{"formula": "MgYLu2O", "sg": "P4/mmm", "xc": "GGA-PBEsol", "volume of the conventional unit cell (5 atoms) [Å³]": 103.4}